{"formula": "ScPdSn", "sg": "Pnma", "xc": "DFT (PBE)", "net moment [μB/formula unit]": 0.00}
{"formula": "Sc2W3C5", "sg": "No. 194", "xc": "DFT (PBE)", "net moment [μB/formula unit]": 0.00}
{"formula": "AgCuIn2S4", "sg": "I-42m", "xc": "hybrid DFT (HSE06)", "net moment [μB/formula unit]": 0.00}
{"formula": "CuMoO4", "sg": "No. 125", "xc": "hybrid DFT (HSE06)", "remark": "another spin order may be lower", "net moment [μB/formula unit]": 1.00}
{"formula": "CaCo7O12", "sg": "No. 204", "xc": "DFT (PBEsol)", "remark": "not the ground state", "net moment [μB/formula unit]": 6.91}
{"formula": "SrLa2BeO5", "sg": "No. 33", "xc": "hybrid DFT (HSE06)", "net moment [μB/formula unit]": 0.00}
{"formula": "Mg3VNiCu", "sg": "No. 216", "xc": "DFT (r2SCAN)", "net moment [μB/formula unit]": 0.98}
{"formula": "MoAu5", "sg": "No. 65", "xc": "DFT (r2SCAN)", "remark": "not the ground state", "net moment [μB/formula unit]": 3.08}
{"formula": "LiTlZn2S4", "sg": "No. 82", "xc": "r2SCAN+rVV10", "net moment [μB/formula unit]": 0.00}
{"formula": "Sr7CaTi12O32", "sg": "No. 8", "xc": "hybrid DFT (HSE06)", "net moment [μB/formula unit]": 0.00}
{"formula": "YAg3Te3", "sg": "P-31m", "xc": "r2SCAN+rVV10", "net moment [μB/formula unit]": 0.00}
{"formula": "HfFeSi", "sg": "No. 62", "xc": "r2SCAN+rVV10", "net moment [μB/formula unit]": 2.00}